Task: estimate the r2SCAN with spin–orbit coupling result for TiV2Ni9 (P4/mmm).
Answer: orbital moments (spins along c, V) -0.010 μB